Computed values

| Formula | Space group | Case | Method | Remark | Result |
|---|---|---|---|---|---|
| potassium zinc fluoride K3Zn4F12 | #229 | - | r2SCAN | - | Zn 3d partial density of states at the Fermi level per eV per Zn atom 0.54; F 2p partial density of states at the Fermi level per eV per F atom 0.31 |
| calcium bismuth oxide Ca2BiO4 | #227 | - | r2SCAN | - | shear modulus 35.9 GPa; modulus of elasticity in tension 97.0 GPa; lateral contraction ratio ν 0.35; theoretical density 5.38 g cm⁻³; bulk modulus 107 GPa; universal anisotropy index A^U 0.01 |
| BN1−xPx (x = 0.25) | #11 | substitutionally disordered alloy | r²SCAN+rVV10 | The cell didn't keep the structure that is given, since its atoms moved up to 1.9 Å from their sites and it was strained by 19%, so its values are those of a distorted form | mixing enthalpy 187.2 meV per atom; interaction parameter Ω 1.997 eV per shared site; theoretical density 1.89 g cm⁻³; excess volume relative to Vegard's law 25.7 % |
| Sr2Pt3GaGe4 | P-4m2 | - | r2SCAN | - | main component Vzz of the EFG tensor at Sr 2.17 ×10²¹ V/m²; η of the EFG at Sr 0.98; magnitude of the Sr quadrupole coupling constant 16.0 MHz; highest ν_NQR(Sr) 2.45 MHz; main component Vzz of the EFG tensor at Ga -6.03 ×10²¹ V/m²; η of the EFG at Ga 0.00 |
| HfRhPdCu intermetallic | #47 | - | r2SCAN | - | nearest-neighbour bond length d(Hf–Rh) 2.68 Å; nearest-neighbour bond length d(Pd–Cu) 2.68 Å |
| HfTaAlC | P63mc | - | r2SCAN | - | bulk modulus B 176 GPa |
| Co2PaUO8 | I-4m2 | - | r²SCAN+U | - | V/N 13.1 Å3/atom |
| barium bismuth indium sulfide Ba2BiInS5 | #36 | at 600 K | r²SCAN+rVV10 | - | median vg of heat-carrying phonons along the direction of lowest κ 1.5 km s⁻¹; median relaxation time τ of the heat carriers in the most thermally resistive direction 11 ps |
| LaMnNi4 | Cmmm | - | r2SCAN | - | Ni 3d orbital occupancy per atom 8.9; barycentre of the filled part of the Ni 3d band referenced to the Fermi energy -1.80 eV |
| Ca2Li2O13Si5 | #2 | - | r2SCAN | - | BTE-calculated LTC along the a axis at 300 K using r2SCAN 2.47 W/(m K); lattice thermal conductivity along the b axis at 300 K (BTE, r2SCAN) 1.69 W/(m K); c-axis κ_lat at 300 K from first-principles Boltzmann transport (r²SCAN) 2.30 W/(m K); MFP below which phonons contribute 50% of κ_lat at 300 K (r²SCAN, BTE) 12.1 nm; average lattice thermal conductivity κL at 300 K without isotope scattering (Boltzmann transport equation, r2SCAN) 2.13 W/(m K); four-phonon (4ph) share of scattering among the phonons responsible for heat transport at 300 K from the Peierls–Boltzmann equation in r2SCAN 19.0 % |
| lithium barium beryllium oxide Li2BaBe4O6 | #130 | at 300 K | r2SCAN | - | lattice thermal conductivity κL in the a direction 5.0 W/(m K); b-axis lattice thermal conductivity 5.0 W/(m K); lattice thermal conductivity along the c axis 4.2 W/(m K) |
| C12H32Br2CoO10 | P-1 | - | r²SCAN+rVV10 | - | magnitude of the Br quadrupole coupling constant 83.4 MHz; highest ν_NQR(Br) 42.5 MHz |
| GeMgNa2S4 | #82 | - | r²SCAN shifted to the HSE06 gap | - | no(589 nm) 2.10; refractive index along the c axis at 589 nm 2.06 |
| BaGe2N2O2 | #60 | - | r2SCAN | - | Ba 5p orbital occupancy per atom 5.9; normalized first moment of the occupied Ba 5p projected density of states about the VBM -10.95 eV; Ge 4s orbital occupancy per atom 0.7; normalized first moment of the occupied Ge 4s projected density of states about the VBM -8.02 eV; Ge 4p orbital occupancy per atom 1.1; normalized first moment of the occupied Ge 4p projected density of states about the VBM -3.74 eV |
| yttrium scandium silver nitride YSc2AgN | #123 | - | r2SCAN | - | Y 4d partial density of states at the Fermi level per eV per Y atom 0.73; Sc 3d partial density of states at the Fermi level per eV per Sc atom 0.84; Ag 4d partial density of states at the Fermi level per eV per Ag atom 0.078; N 2p partial density of states at the Fermi level per eV per N atom 0.018 |
| MoNi intermetallic | #11 | - | LDA | - | theoretical electronic band gap 0.00 eV |